Simulation summary

gallium antimonate (GaSbO4) (space group Cmmm, orthorhombic), electron transport by r²SCAN + spin-orbit coupling → thermopower at 300 K for a doping level of 1e+18 cm⁻³ -314 μV/K, thermopower at 300 K for a doping level of 1e+19 cm⁻³ -136 μV/K, thermopower at 300 K for a doping level of 1e+20 cm⁻³ -36 μV/K
NbSn4S6Se4 (space group P3m1, trigonal), Br-on-S substitution (BrS) (site 2 of 6), 1 in 24 by rVV10 → D(E) averaged from about 0.4 eV below to about 0.4 eV above E_F 0.299 states/eV per atom
Zr5Ni4Al (space group P4/m, tetragonal) by r2SCAN → maximum phonon frequency 301 1/cm, average phonon frequency 162 1/cm, Θ_D from the first moment of the phonon DOS 310 K, maximum phonon gap width Δω_max 32 1/cm, zero-point vibrational energy (ZPVE) 30.1 meV atom⁻¹, c_v at 298 K 0.328 J/g·K
Ba5(BO3)3Br (space group C2221, orthorhombic) by r2SCAN (remark: signs depend on the cell's orientation) → electronic contribution to the Pockels coefficient r52 -0.29 pm/V, electronic contribution to the Pockels coefficient r41 -0.30 pm/V, electronic contribution to the Pockels coefficient r63 -0.29 pm/V
CaYIr2Rh2 (space group Imm2, orthorhombic) by LDA → average volume per atom 17 Å³/atom
Na3Bi2ScS6 (space group C2/m) by r2SCAN → E_hull 10 meV atom⁻¹, cohesive energy 3.71 eV/atom, mass density 4.42 g/cm3, E_form (SOC) -1.187 eV/atom
YFe3Si2 (space group P63/mmc, hexagonal) by r2SCAN → compression modulus 124 GPa
CePt2B (space group P6222) by r2SCAN → cerium 5d occupation number per atom 2.1, centroid of the occupied Ce 5d PDOS (E_F = 0) -3.42 eV, cerium 4f occupation number per atom 1.2, centroid of the occupied Ce 4f PDOS (E_F = 0) -0.58 eV, platinum 5d occupation number per atom 8.8, centroid of the occupied Pt 5d PDOS (E_F = 0) -3.97 eV
zircon-type NbBO4(110) deposited on cubic GeTe(100) by r²SCAN+rVV10 → work of separation (WoS) 0.19 J/m², d_min (film–substrate) 1.93 Å, potential step due to the interface dipole 1.07 eV
Ti2Mn2IrPtAl2 (space group P-4m2, tetragonal) by r2SCAN → G-modulus 94.2 GPa, elastic modulus (E) 240 GPa, Poisson's ratio 0.28, mass density 9.55 g/cm3, inverse volume compressibility 178 GPa, universal anisotropy factor A_U 0.85
KFeMo2O8 (space group P-3m1, trigonal) by r²SCAN + spin-orbit coupling → MCA constant 0.029 MJ/m³, magnetic anisotropy ΔE 0.036 meV per magnetic atom
Sb4Se3Te3, Sn substituting for Sb (site 1 of 4) in a sheet, 25% Sn by PBEsol (remark: doubtful) → electron work function 5.0 eV
KSmPdO3 (space group C2/m, monoclinic), at 300 K by r2SCAN → phonon frequency at which cumulative κ_lat reaches 50% of the total 51 1/cm, phonon frequency at which cumulative κ_lat reaches 90% of the total 197 1/cm
C22H14BrN3 (space group Cc, monoclinic) by r²SCAN + spin-orbit coupling → valence-band spin-splitting energy 0.00 meV, conduction-band spin splitting Δ_c 0.00 meV
Ba1.3Ca0.7CuO3 (space group Immm, orthorhombic), chemically disordered alloy by r2SCAN → E_form -2.2 eV/atom
Zr2Cu (space group I4/mmm) by r2SCAN → √⟨u²⟩ per Cartesian component for Zr at 298 K 0.081 Å, √⟨u²⟩ per Cartesian component for Cu at 298 K 0.134 Å